DFT results

| Compound | Space group | System | Method | Electronic specific-heat coefficient γ [mJ/(mol K²)] |
|---|---|---|---|---|
| HfFe2Al | Fm-3m | -1% uniaxial strain along [110] | PBEsol+DMFT | 25.064 |